First-principles data

* TiGeO4 [I-4m2]: r2SCAN cell volume (Z = 2) 132.4 Å³, volume per atom 11.03 Å³
* BePd2 [I4/mmm]: r2SCAN unit cell volume 74.22 Å³, number of formula units Z 2, volume per atom 12.37 Å³
* Pb2BaN2 [P-3m1]: SCAN unit cell volume 110.6 Å³, number of atoms in the cell 5, volume per atom 22.11 Å³
* 211 MAX phase AlZr2C: r2SCAN+SOC unit-cell volume (8 atoms) 139.2 Å³
* GaPd2Mg [Cmcm]: HSE06 unit cell volume 241.1 Å³, number of formula units Z 4
* Ag2Li2SeTe [P-6m2]: N12 volume of the unit cell 123.2 Å³, number of atoms in the cell 6, volume per atom 20.53 Å³
* Ga2InN3 [I-4m2]: PBEsol unit cell volume 151.7 Å³, number of formula units Z 2, volume per atom 12.64 Å³
* CsRbCu2Hf2N4 [I-42m]: optB88-vdW cell volume (20 atoms) 382.6 Å³
* Nd5Eu2Li8Ge10 [Cmmm]: PBE+U cell volume 1055 Å³, number of formula units Z 2
* SiGe [P-3m1]: PBE conventional cell volume 88.24 Å³, number of formula units Z 2
* Co5MoTa2 [Pmmm]: EAM (force field) cell volume 103.9 Å³, number of formula units Z 1
* TiSnO3 [R-3]: r2SCAN volume of the unit cell (hexagonal axes, Z = 6) 484.8 Å³, volume per atom 16.16 Å³
* AlOs2Si2 [P-3m1]: r2SCAN+rVV10 unit cell volume (5 atoms) 72.65 Å³, volume per atom 14.53 Å³
* SnPbTe2 [P4/mmm]: PBE volume of the unit cell (Z = 1) 136.9 Å³
* SnInBr3 [R-3]: r2SCAN+rVV10 cell volume (hexagonal axes, Z = 6) 1030 Å³, volume per atom 34.34 Å³
* Ni2FeMn [Pmmm]: PBEsol unit-cell volume 43.40 Å³, number of atoms in the cell 4, volume per atom 10.85 Å³